With RPBE, we obtain for rhombohedral V₂O₃ a conventional cell volume (hexagonal axes) of 300.6 Å³ and a number of formula units Z of 6. With GGA-PBE, we obtain for WGeSi (#107) a conventional cell volume (6 atoms) of 87.34 Å³. Calculations on Sc₃AlGeO₈ (#8) with r²SCAN yield a conventional cell volume of 293.4 Å³ and a number of formula units Z of 2. With r²SCAN, we obtain for KSbSe₂ (#9) a conventional cell volume of 645.9 Å³, a number of formula units Z of 4 and a volume per atom of 40.37 Å³. Calculations on CaPb₃ (#221) with GGA-PBE yield a conventional cell volume (4 atoms) of 122.5 Å³ and a volume per atom of 30.62 Å³. With HSE, we obtain for SrTiV₂O₈ (#12) a conventional cell volume (24 atoms) of 349.3 Å³ and a volume per atom of 14.55 Å³. Calculations on CaCoSb₂ (#129) with PET-OMat-S (machine-learned potential) yield a conventional cell volume (Z = 2) of 190.0 Å³. With SCAN+rVV10, we obtain for zircon-type ScVO4 (I41/amd) a conventional cell volume of 280.2 Å³ and a number of formula units Z of 4.